First-principles data

Cs₂GaBSe₄ (C2); r2SCAN+rVV10 shifted to the HSE06 gap; onset of direct absorption at 1 per μm 3.70 eV; calculated onset above band gap 0.38 eV; onset of direct absorption at 10 per μm 4.49 eV; direct absorption at 589 nm 0.00 per μm; efficiency of an ideal solar cell 0.5 μm thick by direct absorption 0.6 %